| Crystal | Space group | System | Theory | Lowest optical phonon frequency at Γ (imaginary shown as negative) [cm-1] |
|---|---|---|---|---|
| W$_2$MoGeC$_4$ | No. 156 | ε$_{biax}$ = -1% in the (11$\bar{2}$0) plane | r²SCAN | 55.64 |
| TiSnTaSe$_6$ | No. 156 | ε$_{biax}$ = +2% in the (10$\bar{1}$0) plane | r²SCAN+D3(BJ) | 15.64 |